Computed values

Q: What does r²SCAN+SOC give for TlCuGa₂Br₈ [#147]?
A: The valence spin splitting is 0.00 meV, the valence spin splitting coefficient α is 0.00 eV Å, the conduction spin splitting is 0.00 meV and the conduction spin splitting coefficient α is 0.00 eV Å.